Calculated properties

When orthorhombic SrPbO3 (space group Pnma) is calculated with PBEsol, the unit-cell volume (20 atoms) is 293.8 Å³ and the volume per atom is 14.69 Å³.
When ZrAgGa (space group P63/mmc) is calculated with r2SCAN+rVV10, the conventional cell volume (Z = 2) is 108.4 Å³.
When Pb2NH (space group R-3m) is calculated with PET-OMAD-S (machine-learned potential), the volume of the conventional unit cell (hexagonal axes) is 206.2 Å³, the number of formula units Z is 3 and the volume per atom is 17.19 Å³.
When Sn2LaNbO6 (space group C2/m) is calculated with MACE-MPA-0 (machine-learned potential), the conventional cell volume is 321.4 Å³, the number of atoms in the cell is 20 and the volume per atom is 16.07 Å³.
We ran PBE on B2 MnAu and found that its unit-cell volume (Z = 1) is 32.70 Å³ and its volume per atom is 16.35 Å³.
We ran r2SCAN on HfFe4Ge6 (space group I-42m) and found that its cell volume (22 atoms) is 323.0 Å³.
When YMn3Ge2 (space group P6_3/mmc) is calculated with r2SCAN, the cell volume V is 211.9 Å³ and the number of atoms in the cell is 12.
We ran r2SCAN on L12 PtNi3 (space group Pm-3m) and found that its cell volume is 47.62 Å³, its number of atoms in the cell is 4 and its volume per atom is 11.91 Å³.
When HfNbSi4 (space group F222) is calculated with PET-OMAD-S (machine-learned potential), the conventional cell volume is 361.6 Å³ and the number of atoms in the cell is 24.
We ran HISS on HfSH2 (space group R3m) and found that its unit-cell volume (hexagonal axes, 12 atoms) is 130.3 Å³.
We ran MACE-MPA-0 (machine-learned potential) on Ag12SiGeS2O16 (space group I-4m2) and found that its volume of the conventional unit cell is 928.1 Å³ and its number of atoms in the cell is 64.
We ran HSE06 on InGa3PSb3 (space group Pmm2) and found that its cell volume is 224.1 Å³ and its number of atoms in the cell is 8.
We ran PBEsol on Be2HgSSe2 (space group Cmc2_1) and found that its volume of the conventional unit cell (Z = 4) is 456.2 Å³.
We ran HSE06 on Al2Ga4SbPAs4 (space group Cm) and found that its volume of the conventional unit cell (Z = 2) is 562.9 Å³.
When BaAg2SnTe4 (space group I222) is calculated with OFR2, the volume of the conventional unit cell is 527.4 Å³, the number of formula units Z is 2 and the volume per atom is 32.96 Å³.
When Ti2Nb3N5 (space group P-6m2) is calculated with mBEEF (remark: doubtful), the unit-cell volume (10 atoms) is 103.6 Å³.
When Sn5Ge4C (space group R3m) is calculated with PBE, the unit cell volume (hexagonal axes, 30 atoms) is 835.5 Å³ and the volume per atom is 27.85 Å³.
We ran r2SCAN on Mg8NiCu2 (space group C2/m) and found that its unit-cell volume is 399.3 Å³, its number of atoms in the cell is 22 and its volume per atom is 18.15 Å³.
We ran PET-OMat-S (machine-learned potential) on In6Ga6P9SbAs2 (space group Pm) and found that its volume of the unit cell (24 atoms) is 594.2 Å³ and its volume per atom is 24.76 Å³.
When HfTa2Nb3C6 (space group P4/mmm) is calculated with HISS, the unit cell volume (Z = 1) is 133.7 Å³ and the volume per atom is 11.14 Å³.
When Sc3Pt2Ga (space group P4/mmm) is calculated with r2SCAN, the volume of the unit cell (6 atoms) is 107.9 Å³.
When Ta3TiC2 (space group P-3m1) is calculated with r2SCAN, the unit cell volume (Z = 2) is 163.3 Å³ and the volume per atom is 13.61 Å³.
When Ca2ZnN2 (space group I4/mmm) is calculated with r2SCAN, the volume of the unit cell (Z = 2) is 159.5 Å³.
When Ba2Sr(O2)3 (space group Immm) is calculated with r2SCAN+rVV10, the unit cell volume (Z = 2) is 278.1 Å³.
We ran r2SCAN+U on MnFeF6 (space group C2/c) and found that its unit cell volume is 554.6 Å³ and its number of formula units Z is 4.
We ran r2SCAN+D3(BJ)-ATM on Na2SiMoN4 (space group I-4) and found that its volume of the unit cell (16 atoms) is 213.1 Å³.
When Ni3N (space group P6322) is calculated with PBEsol, the cell volume is 75.88 Å³ and the number of atoms in the cell is 8.
When Sr2PtAuIn12 (space group I4/mmm) is calculated with mBEEF, the unit cell volume is 835.9 Å³ and the number of formula units Z is 2.
When Ta5Cr (space group C2/m) is calculated with r2SCAN, the conventional cell volume (12 atoms) is 204.0 Å³ and the volume per atom is 17.00 Å³.
When Sc5Se6 (space group C2/m) is calculated with r2SCAN, the unit-cell volume (Z = 2) is 479.6 Å³.
We ran r2SCAN on ZrPtGe (space group Pnma) and found that its unit cell volume (12 atoms) is 205.6 Å³.
When Sc6IrAg5 (space group Cmmm) is calculated with r2SCAN, the unit-cell volume (Z = 2) is 463.4 Å³ and the volume per atom is 19.31 Å³.